| crystal | symmetry | system | method | result |
|---|---|---|---|---|
| tetragonal β-Bi$_{2}$O$_{3}$ | - | - | r2SCANh | electronic permittivity 5.36; lowest optical vibration at Γ 31 cm⁻¹; highest vibration at Γ, with the longitudinal shift 669 cm⁻¹ |
| Hf3RhPd2Al3 | - | (10-10) film, about 12 Å thick (on the ordered crystal's own axes), with Pt for the outermost Pd | PBEsol | work function 4.14 eV |
| MgHg3Cl8 | R-3m | - | r2SCAN+rVV10 | field gradient Vzz (Mg) 0.184 ×10²¹ V/m²; field gradient's asymmetry (Mg) 0.00; quadrupole coupling size (Mg) 0.887 MHz; highest NQR line (Mg) 0.266 MHz |
| AgClO4·H2O | Pbca | - | r2SCAN+rVV10 | electrons per atom (filled shells, O 2p) 4.8; band centre from the valence band top (filled shells, O 2p) -4.32 eV |